Computed values

V2WMo3 [Cmmm] by r²SCAN -> absorption cross section per particle volume (C_abs/V) for a small sphere immersed in water, 400 to 700 nm 10 μm²/μm³, absorption cross section per particle volume (C_abs/V) for a small sphere immersed in water, 700 to 1350 nm 3.8 μm²/μm³
TiFe4Al8 [I4/mmm] by r²SCAN -> absorption cross section per particle volume (C_abs/V) for a small sphere immersed in water, 400 to 700 nm 15 μm²/μm³, absorption cross section per particle volume (C_abs/V) for a small sphere immersed in water, 700 to 1350 nm 5.8 μm²/μm³
Sr2RhIrAl4 [Amm2] by r²SCAN -> absorption cross section per particle volume (C_abs/V) for a small sphere immersed in water, 400 to 700 nm 30 μm²/μm³, absorption cross section per particle volume (C_abs/V) for a small sphere immersed in water, 700 to 1350 nm 6.2 μm²/μm³
TaNi4Ga [C2/m] by r²SCAN -> absorption cross section per particle volume (C_abs/V) for a small sphere immersed in water, 400 to 700 nm 11 μm²/μm³, absorption cross section per particle volume (C_abs/V) for a small sphere immersed in water, 700 to 1350 nm 5.5 μm²/μm³
FePt2Zn [I4/mmm] by r²SCAN -> absorption cross section per particle volume (C_abs/V) for a small sphere immersed in water, 400 to 700 nm 12 μm²/μm³, absorption cross section per particle volume (C_abs/V) for a small sphere immersed in water, 700 to 1350 nm 5.4 μm²/μm³
CaNi2Ge2 [I4/mmm] by r²SCAN -> absorption cross section per particle volume (C_abs/V) for a small sphere immersed in water, 400 to 700 nm 22 μm²/μm³, absorption cross section per particle volume (C_abs/V) for a small sphere immersed in water, 700 to 1350 nm 8.7 μm²/μm³
Sr3Ag2As4 [C2/m] by r²SCAN+rVV10 -> absorption cross section per particle volume (C_abs/V) for a small sphere immersed in water, 400 to 700 nm 13 μm²/μm³, absorption cross section per particle volume (C_abs/V) for a small sphere immersed in water, 700 to 1350 nm 5.9 μm²/μm³
CaF [P4/nmm] by r²SCAN+rVV10 -> absorption cross section per particle volume (C_abs/V) for a small sphere immersed in water, 400 to 700 nm 32 μm²/μm³, absorption cross section per particle volume (C_abs/V) for a small sphere immersed in water, 700 to 1350 nm 30 μm²/μm³